Computed values

According to r2SCAN+rVV10, the (101) surface of Ag2Al2Te3S in C2 has a surface energy of 0.47 J/m².

At the r2SCAN+rVV10 level, a (101) slab of tetragonal B5AsP4 in No. 82 shows a surface energy of 2.31 J/m².

According to rigid-ion Morse (force field), the (010) surface of ZrTi2SiO8 in Cmmm (9.7 Å film) has a surface energy of 1.81 J/m².

At the r2SCAN+rVV10 level, a (111) slab of orthorhombic La-Sn-Bi compound LaSnBi in No. 63 shows a surface energy of 0.93 J/m².